DFT results

r2SCAN with spin–orbit coupling predicts that ordered Hg₀.₅Cd₀.₅Te₀.₅Se₀.₅ (R3m) (remark: The undoped crystal's own electrons and holes change the coefficient by 10 μV/K or more up to 10¹⁹ per cm³ at 300 K, up to 10¹⁹ at 600 K and up to 10²⁰ at 900 K, and the second set's often at heavier doping and lower temperature too. Those values, of which some even have their sign reversed, hang on the overlap, and on giving electrons and holes the same relaxation time. r2SCAN can close a real gap. HSE06 gives these bands a gap of 0.10 eV) has an intrinsic Saa(300 K) of -11 μV/K, an intrinsic Saa(600 K) of -11 μV/K, an intrinsic Saa(900 K) of -14 μV/K, an intrinsic c-axis thermopower at 300 K of -55 μV/K, an intrinsic c-axis thermopower at 600 K of -110 μV/K and an intrinsic c-axis thermopower at 900 K of -127 μV/K.

r2SCAN with spin–orbit coupling predicts that PdGeO₄ (C2/m) has an intrinsic thermopower along the most conductive direction at 900 K of -510 μV/K, an intrinsic thermopower along the second most conductive direction at 900 K of -730 μV/K and a thermoelectric power of the undoped crystal along its least conducting principal axis at 900 K of 1012 μV/K.

r2SCAN with spin–orbit coupling gives Ta3S2 (Aem2) (remark: The undoped crystal's own electrons and holes change the coefficient by 10 μV/K or more up to 10²⁰ per cm³ at 300 K, up to 10²⁰ at 600 K and up to 10²¹ at 900 K, and the second set's often at heavier doping and lower temperature too. Those values hang on the overlap, and on giving electrons and holes the same relaxation time. r2SCAN can close a real gap. HSE06 gives these bands no gap) an intrinsic c-axis thermopower at 300 K of 35 μV/K, an intrinsic c-axis thermopower at 600 K of 33 μV/K and an intrinsic c-axis thermopower at 900 K of 37 μV/K.

r2SCAN with spin–orbit coupling predicts that SrP₃ (C2/m) (remark: The undoped crystal's own electrons and holes change the coefficient by 10 μV/K or more up to 10¹⁸ per cm³ at 600 K and up to 10¹⁹ at 900 K, and the second set's often at heavier doping and lower temperature too. Those values, of which some even have their sign reversed, hang on the gap, and on giving electrons and holes the same relaxation time. r2SCAN usually makes a gap too narrow. HSE06 gives these bands a gap of 0.96 eV) has an intrinsic thermopower along the most conductive direction at 300 K of -15 μV/K, an intrinsic thermopower along the most conductive direction at 600 K of 16 μV/K, an intrinsic thermopower along the most conductive direction at 900 K of 12 μV/K, an intrinsic thermopower along the second most conductive direction at 300 K of -420 μV/K, an intrinsic thermopower along the second most conductive direction at 600 K of -296 μV/K and an intrinsic thermopower along the second most conductive direction at 900 K of -333 μV/K.

HSE06 with spin–orbit coupling gives ordered Mg₀.₅Hg₀.₅Te (Pmn2₁) a thermopower S (undoped, T = 600 K) of -610 μV/K and a thermopower S (undoped, T = 900 K) of -400 μV/K.

r2SCAN with spin–orbit coupling predicts that Cu₂SiO₃ (Cmc2₁) has an intrinsic Saa(900 K) of -872 μV/K, an intrinsic Sbb(900 K) of -458 μV/K and an intrinsic c-axis thermopower at 900 K of -186 μV/K.

r2SCAN with spin–orbit coupling predicts that Mg₂Ir₅AlB₂ (P4/mbm) (remark: The undoped crystal's own electrons and holes change the coefficient by 10 μV/K or more up to 10²¹ per cm³ at 300 K, up to 10²¹ at 600 K and up to 10²¹ at 900 K, and the second set's often at heavier doping and lower temperature too. Those values hang on the overlap, and on giving electrons and holes the same relaxation time. r2SCAN can close a real gap) has an intrinsic Saa(300 K) of -5 μV/K, an intrinsic Saa(600 K) of -11 μV/K, an intrinsic Saa(900 K) of -13 μV/K, an intrinsic c-axis thermopower at 300 K of 14 μV/K, an intrinsic c-axis thermopower at 600 K of 22 μV/K and an intrinsic c-axis thermopower at 900 K of 28 μV/K.

r2SCAN with spin–orbit coupling predicts that parkerite-type Pd₃Bi₂Se₂ (remark: The undoped crystal's own electrons and holes change the coefficient by 10 μV/K or more up to 10²¹ per cm³ at 300 K, up to 10²¹ at 600 K and up to 10²¹ at 900 K, and the second set's often at heavier doping and lower temperature too. Those values, of which some even have their sign reversed, hang on the overlap, and on giving electrons and holes the same relaxation time. r2SCAN can close a real gap. HSE06 gives these bands no gap) has a thermopower S (undoped, T = 300 K) of -6 μV/K, a thermopower S (undoped, T = 600 K) of -11 μV/K and a thermopower S (undoped, T = 900 K) of -13 μV/K.